DFT results

| crystal | symmetry | functional | remark | maximum on-site magnetic moment [Bohr magnetons] | magnetic polarization J [T] | abs((N_↑ − N_↓)/(N_↑ + N_↓)) at E$_{F}$ [%] | energy by which FM order is favored over the best competing order [meV per magnetic atom] |
|---|---|---|---|---|---|---|---|
| triclinic Ni$_{2}$WAl | P$\bar{1}$ | r²SCAN | the magnetic order is undecided | 0.30 | 0.02 | 17 | 0.0 |
| tetragonal FeTh$_{2}$N$_{4}$ | I4/mmm | PBEsol | the magnetic order is undecided | 1.48 | 0.28 | 18 | 0.0 |